Computed values

Within VASP (PBE), Bi in Ag at 800 °C and −0.8 GPa (remark: positive pressure is hydrostatic tension) is found to have a solute-vacancy binding energy of 0.305 eV, an exchange barrier of 0.360 eV, a solute's relaxation volume of 13.3 Å³ and a log10 of the solute's D in cm²/s of -7.909.